Calculated properties

Task: estimate the SevenNet-0 (machine-learned potential) result for rutile-type zirconia.
Answer: unit cell volume 80.10 Å³ and number of formula units Z 2

Q: What does SevenNet-0 (machine-learned potential) give for IrCo3 intermetallic (R-3m, rhombohedral)?
A: The unit cell volume (hexagonal axes) is 146.2 Å³, the number of formula units Z is 3 and the volume per atom is 12.18 Å³.

Task: estimate the r²SCAN result for IrSiP (Pmn21).
Answer: volume of the conventional unit cell 91.08 Å³, number of atoms in the cell 6 and volume per atom 15.18 Å³

Q: What does MACE-MPA-0+D3(BJ) (machine-learned potential) give for SnIn2Si3O11 (P1, triclinic)?
A: The unit cell volume is 236.7 Å³ and the number of atoms in the cell is 17.

Q: What does rigid-ion Morse (force field) give for Mg2SnSiO6 (Cm) (remark: doubtful: it relaxed to a cell whose proportions differ from the given one's by over 8%)?
A: The unit cell volume is 223.8 Å³ and the number of formula units Z is 2.

Q: What does HSE give for zirconium indium silicide (ZrInSi2) (P4/mmm, tetragonal)?
A: The unit cell volume (Z = 1) is 72.52 Å³.

Task: estimate the r²SCAN result for Li7In2 intermetallic (P-3m1, trigonal).
Answer: volume of the unit cell 165.8 Å³ and number of atoms in the cell 9

Q: What does GGA-PBE give for Ti5Hg3Ga intermetallic (P63/mcm, hexagonal)?
A: The cell volume is 327.1 Å³ and the number of formula units Z is 2.

Q: What does PW91 give for LiRhGa2 intermetallic (Fm-3m, cubic)?
A: The unit cell volume is 225.5 Å³, the number of atoms in the cell is 16 and the volume per atom is 14.10 Å³.

Task: estimate the AM05 result for PtAl7 intermetallic (C2/m, monoclinic).
Answer: unit cell volume (Z = 2) 246.0 Å³

Q: What does r²SCAN give for lithium iridium boride (Li2Ir6B) (Fm-3m, cubic)?
A: The conventional cell volume is 480.6 Å³ and the number of formula units Z is 4.

Q: What does PET-OMat-S (machine-learned potential) give for ordered NiGe0.25Si0.75 (Pm, monoclinic)?
A: The volume of the conventional unit cell is 99.99 Å³, the number of atoms in the cell is 8 and the volume per atom is 12.50 Å³.